Simulation summary

orthorhombic Zr2Sn3O10 [Cmmm] by rigid-ion Morse (force field) -> conventional cell volume (60 atoms) 738.1 Å³
BaAg2SnO4 [I222] by OFR2 -> conventional cell volume 260.6 Å³, number of formula units Z 2
triclinic Li3Co9O16 [P1] by r2SCAN+U -> conventional cell volume (28 atoms) 256.5 Å³, volume per atom 9.160 Å³
rhombohedral PtCoO2 [R-3m] by PET-OMat-S (machine-learned potential) -> conventional cell volume (hexagonal axes, Z = 3) 125.9 Å³
tetragonal Ta4MoSi3 [I4/mcm] by r2SCAN meta-GGA -> conventional cell volume (Z = 4) 494.8 Å³, volume per atom 15.46 Å³
tetragonal PuPd2Si2 [I4/mmm] by DFT (PBEsol) (remark: not the ground state) -> conventional cell volume (Z = 2) 166.0 Å³, volume per atom 16.60 Å³
trigonal ReMoSe4 [P-3m1] by PBE+D3(BJ) -> conventional cell volume 233.2 Å³, number of atoms in the cell 12, volume per atom 19.43 Å³
orthorhombic Pb2SnTiO6 [Amm2] by SevenNet-0 (machine-learned potential) -> conventional cell volume (Z = 2) 302.7 Å³